Simulation summary

## MgCd3Ti4N8 (space group P1)
PET-OMat-S+D3(BJ) (machine-learned potential) results
unit cell volume: 215.9 Å³
number of formula units Z: 1